Calculated properties

Pb4Sn2S2TeSe3 (Cm)
functional: SevenNet-l3i5 (machine-learned potential)
mixing energy relative to Pb<sub>2</sub>SnSTe<sub>2</sub> and Pb<sub>2</sub>SnSSe<sub>2</sub> in the P3m1 structure: 4.406 meV/atom